Q: What does DFT (PBEsol) give for the Cu-Au-Li compound Cu$_{3}$AuLi$_{6}$ (space group C2)?
A: The volume of the conventional unit cell is 269.5 Å³, the number of formula units Z is 2 and the volume per atom is 13.48 Å³.

Q: What does SCAN give for cubic Rb3Bi (space group Fm-3m)?
A: The unit cell volume is 722.3 Å³ and the number of formula units Z is 4.

Q: What does r2SCAN meta-GGA give for SrCa$_{3}$O$_{4}$ (strontium calcium oxide) (space group I4/mmm)?
A: The unit cell volume is 234.9 Å³ and the number of atoms in the cell is 16.

Task: estimate the SevenNet-0 (machine-learned potential) result for Ga$_{2}$Si$_{2}$S$_{7}$ (space group C2/m).
Answer: cell volume V 497.7 Å³ and number of atoms in the cell 22